Simulation summary

## triclinic GaPSe3S in P1, #1, at 300 K
r2SCAN+rVV10 results
frequency below which phonons contribute 50% of κL in 100 nm grains: 47 cm^-1
frequency below which phonons contribute 90% of κL in 100 nm grains: 104 cm^-1

## monoclinic CoP2O6 in C2/c, #15, at 300 K
r2SCAN+U results
frequency below which phonons contribute 50% of κL in 100 nm grains: 69 cm^-1